formula & space group & theory & result \\
\hline
Ca2LaPd2 & P21/m & r²SCAN & electrons per atom (filled shells, La 5d) 2.3; band centre from the Fermi level (filled shells, La 5d) -1.91 eV; electrons per atom (filled shells, La 4f) 0.2; band centre from the Fermi level (filled shells, La 4f) -2.40 eV; electrons per atom (filled shells, Pd 4d) 9.5; band centre from the Fermi level (filled shells, Pd 4d) -3.15 eV \\
hexagonal Ga$_2$Pd$_6$Sb & P$\bar{6}$2m & r²SCAN & electrons per atom (filled shells, Pd 4d) 9.3; band centre from the Fermi level (filled shells, Pd 4d) -2.87 eV; electrons per atom (filled shells, Ga 4s) 1.2; band centre from the Fermi level (filled shells, Ga 4s) -6.73 eV; electrons per atom (filled shells, Ga 4p) 2.0; band centre from the Fermi level (filled shells, Ga 4p) -3.36 eV \\
monoclinic SnGa$_3$Zn & P2$_1$/m & r²SCAN & electrons per atom (filled shells, Sn 5s) 1.3; band centre from the Fermi level (filled shells, Sn 5s) -7.12 eV; electrons per atom (filled shells, Sn 5p) 2.5; band centre from the Fermi level (filled shells, Sn 5p) -3.45 eV \\
Ta5NbRu6 & Immm & r²SCAN & electrons per atom (filled shells, Ta 5d) 3.8; band centre from the Fermi level (filled shells, Ta 5d) -3.11 eV; electrons per atom (filled shells, Nb 4d) 4.2; band centre from the Fermi level (filled shells, Nb 4d) -2.25 eV; electrons per atom (filled shells, Ru 4d) 7.3; band centre from the Fermi level (filled shells, Ru 4d) -2.98 eV \\
triclinic MoTlH$_2$Cl$_8$ & P$\bar{1}$ & r²SCAN+U+rVV10 & electrons per atom (filled shells, Cl 3p) 5.3; band centre from the valence band top (filled shells, Cl 3p) -2.21 eV \\
tetragonal TiHfAs & P4/nmm & r²SCAN & electrons per atom (filled shells, As 4p) 3.8; band centre from the Fermi level (filled shells, As 4p) -4.59 eV \\
trigonal Sn$_2$Cu$_2$ScLa & P$\bar{3}$m1 & r²SCAN & electrons per atom (filled shells, Cu 3d) 9.7; band centre from the Fermi level (filled shells, Cu 3d) -3.29 eV; electrons per atom (filled shells, Sn 5s) 1.4; band centre from the Fermi level (filled shells, Sn 5s) -7.77 eV; electrons per atom (filled shells, Sn 5p) 3.3; band centre from the Fermi level (filled shells, Sn 5p) -2.53 eV \\
monoclinic Ga$_2$Pd$_4$Ca$_3$ & C2/m & r²SCAN & electrons per atom (filled shells, Pd 4d) 9.5; band centre from the Fermi level (filled shells, Pd 4d) -3.19 eV; electrons per atom (filled shells, Ga 4s) 1.4; band centre from the Fermi level (filled shells, Ga 4s) -6.49 eV; electrons per atom (filled shells, Ga 4p) 2.5; band centre from the Fermi level (filled shells, Ga 4p) -2.65 eV \\
orthorhombic Rh$_4$La$_2$Ge$_3$ & Cmce & r²SCAN & electrons per atom (filled shells, La 5d) 2.2; band centre from the Fermi level (filled shells, La 5d) -3.01 eV; electrons per atom (filled shells, La 4f) 0.2; band centre from the Fermi level (filled shells, La 4f) -2.15 eV; electrons per atom (filled shells, Rh 4d) 8.3; band centre from the Fermi level (filled shells, Rh 4d) -2.75 eV \\
monoclinic MnAgO$_2$ & C2/m & r²SCAN+U & electrons per atom (filled shells, Ag 4d) 9.7; band centre from the valence band top (filled shells, Ag 4d) -3.52 eV; electrons per atom (filled shells, Mn 3d) 4.9; band centre from the valence band top (filled shells, Mn 3d) -3.78 eV; electrons per atom (filled shells, O 2p) 5.1; band centre from the valence band top (filled shells, O 2p) -3.93 eV \\
tetragonal GaAu$_4$Cu$_4$ & I4/mmm & r²SCAN & electrons per atom (filled shells, Cu 3d) 9.8; band centre from the Fermi level (filled shells, Cu 3d) -2.61 eV; electrons per atom (filled shells, Au 5d) 9.7; band centre from the Fermi level (filled shells, Au 5d) -4.98 eV; electrons per atom (filled shells, Ga 4s) 1.4; band centre from the Fermi level (filled shells, Ga 4s) -7.07 eV \\
monoclinic C$_{10}$H$_{12}$CoN$_6$O$_6$ & C2/c & r²SCAN+rVV10 & electrons per atom (filled shells, N 2p) 3.5; band centre from the valence band top (filled shells, N 2p) -5.45 eV; electrons per atom (filled shells, H 1s) 0.5; band centre from the valence band top (filled shells, H 1s) -7.68 eV \\
orthorhombic SrCo$_3$P$_3$O$_{12}$ & Imma & r²SCAN+U & electrons per atom (filled shells, Co 3d) 7.0; band centre from the valence band top (filled shells, Co 3d) -3.39 eV; electrons per atom (filled shells, P 3p) 1.0; band centre from the valence band top (filled shells, P 3p) -5.95 eV; electrons per atom (filled shells, O 2p) 5.1; band centre from the valence band top (filled shells, O 2p) -3.82 eV \\
tetragonal Zn$_2$Pd$_3$Mn & P4/mmm & r²SCAN & electrons per atom (filled shells, Mn 3d) 5.4; band centre from the Fermi level (filled shells, Mn 3d) -3.67 eV; electrons per atom (filled shells, Pd 4d) 9.5; band centre from the Fermi level (filled shells, Pd 4d) -3.53 eV; electrons per atom (filled shells, Zn 3d) 10; band centre from the Fermi level (filled shells, Zn 3d) -7.64 eV \\
orthorhombic BiGa$_2$Au$_3$ & Pmmn & r²SCAN & electrons per atom (filled shells, Bi 6s) 1.9; band centre from the Fermi level (filled shells, Bi 6s) -10.86 eV; electrons per atom (filled shells, Bi 6p) 3.1; band centre from the Fermi level (filled shells, Bi 6p) -3.27 eV \\
MnSc2VO6 & P1 & r²SCAN+U & electrons per atom (filled shells, O 2p) 5.0; band centre from the valence band top (filled shells, O 2p) -3.77 eV \\